DFT results

Calculations on Au1 Ga1 Pd2 Sn1 (space group P3m1, No. 156) with optB88-vdW yield a unit cell volume of 95.26 Å³, a number of atoms in the cell of 5 and a volume per atom of 19.05 Å³.